Formula & Space group & Case & Method & Atomic volume [Å³ per atom] \\
\hline
Cr₂GeSe₄ & Pnma, no. 62 & - & r2SCAN meta-GGA & 22.0 \\
NpAc₅N₆ & C2/m, no. 12 & - & r2SCAN meta-GGA & 19.7 \\
SiGeBi₂Te₆ & P31m, no. 157 & - & rev-vdW-DF2 & 33.8 \\
Zn₃Ni₂Nb₂ & C2/m, no. 12 & - & SevenNet-l3i5 (machine-learned potential) & 14.4 \\
LiH₂I & P2₁/m, no. 11 & +0.75% biaxial strain in the (001) plane & PET-MAD-S 1.6+D3(BJ) (machine-learned potential) & 19.1 \\
SnAuRhNi & F4̄3m, no. 216 & - & r2SCAN meta-GGA & 15.4 \\
InMg₂AgS₄ & Pmn2₁, no. 31 & - & HSE06 hybrid DFT & 23.8 \\
ScY₂Tl₃Te₆ & C2/m, no. 12 & - & r2SCAN+rVV10 & 33.1 \\
Cs3Ca2I7 & I4/mmm & - & r2SCAN+rVV10 & 47.9 \\
MgSiAsP & Cc, no. 9 & P1 order with 67% unlike pairs & HSE06 hybrid DFT & 22.0 \\
AlNiWTi & F4̄3m, no. 216 & - & HSE06 hybrid DFT & 14.1 \\
In₃Sc₅N₈ & Pmmm, no. 47 & - & HSE06 hybrid DFT & 11.8 \\